Crystal; Space group; Case; Method; Computed Kane energy at the minimum direct band gap [eV]
LiLuBr2Cl2; P2/c; gap: HSE06, wavelength: 589, thickness: 500; r²SCAN+rVV10; 0.08